DFT results

When YMg4Co (space group #51) is calculated with DFT-r2SCAN, the E_hull is 89 meV/atom, the cohesive energy of the solid is 2.60 eV per atom, the DOS(EF) is 0.41 per eV per atom, the unrenormalised electronic heat capacity coefficient is 5.82 mJ/(mol K²) and the density ρ is 3.13 g/cm³.
We ran PBEsol+DMFT on CuS (space group #186) and found that its Sommerfeld constant is 3.406 mJ/(mol K²).
We ran DFT-r2SCAN on Ba6Au3Br2 (space group #12) and found that its E_hull is 15 meV/atom, its cohesive energy of the solid is 3.42 eV per atom, its DOS(EF) is 0.56 per eV per atom, its unrenormalised electronic heat capacity coefficient is 14.5 mJ/(mol K²), its density ρ is 5.63 g/cm³ and its spin-orbit-corrected formation energy per atom is -1.136 eV per atom.
We ran PBEsol+DMFT on W2HfVS8 (space group #25) (m/n superlattice, m = 1, n = 1) and found that its Sommerfeld constant is 14.50 mJ/(mol K²).